| Compound | Space group | Method | Remark | Result |
|---|---|---|---|---|
| Y2CoGe3 | Pmm2 | r2SCAN | - | unit cell volume 118.9 Å³; number of atoms in the cell 6; volume per atom 19.82 Å³ |
| CsRbMnI6 | #216 | PET-OMat-S (machine-learned potential) | - | volume of the unit cell 1553 Å³; number of formula units Z 4 |
| BaSnV2O8 | #164 | r2SCAN | - | cell volume V (12 atoms) 196.4 Å³ |
| Mo3Mn3Ir3Si2Ge | #44 | SOGGA | doubtful | unit cell volume (24 atoms) 316.2 Å³ |
| Sc3IrO7 | Pm | r2SCAN | - | cell volume V 246.8 Å³; number of atoms in the cell 22 |
| C5H7N3O3 | P21/c | rVV10 | - | volume of the unit cell 653.4 Å³; number of atoms in the cell 72; volume per atom 9.076 Å³ |
| Pt5NiGe2Si | #6 | MACE-MPA-0 (machine-learned potential) | - | conventional cell volume 134.4 Å³; number of atoms in the cell 9; volume per atom 14.93 Å³ |
| CdHgIr2O6 | #38 | PBE | - | unit cell volume 245.7 Å³; number of formula units Z 2 |
| Ba2ScCAs | #187 | PET-OMat-S (machine-learned potential) | - | conventional cell volume (5 atoms) 152.2 Å³ |
| Tl2HgGeS4 | #121 | r2SCAN+rVV10 | - | cell volume V (16 atoms) 393.3 Å³ |
| FePt8 | #139 | MACE-MPA-0 (machine-learned potential) | - | unit-cell volume 275.6 Å³; number of atoms in the cell 18; volume per atom 15.31 Å³ |
| IrCuZn4 | #123 | HSE06 | - | cell volume V (Z = 1) 101.3 Å³; volume per atom 16.89 Å³ |
| BaPbTi2O6 | #123 | r2SCAN | - | unit-cell volume 125.0 Å³; number of formula units Z 1 |
| CuSnO2 | I4mm | MACE-MPA-0 (machine-learned potential) | - | volume of the unit cell 129.6 Å³; number of atoms in the cell 8 |
| Cd3HgS4 | #221 | PBEsol | - | unit-cell volume 158.5 Å³; number of atoms in the cell 8 |
| Rb2KRuF6 | Fm-3m | PBEsol | - | unit cell volume (40 atoms) 704.4 Å³; volume per atom 17.61 Å³ |